formula; symmetry; method; non-SOC r2SCAN band gap [eV]
NH₃; P2₁3, #198; r2SCAN; 5.14